r2SCAN gives YFe$_6$Ge$_6$ (yttrium iron germanide) in Cmcm, no. 63 a computed E$_g$ of 0.00 eV.

r2SCAN gives ScHf3 in Cmcm a net magnetization of 0.00 μB per atom.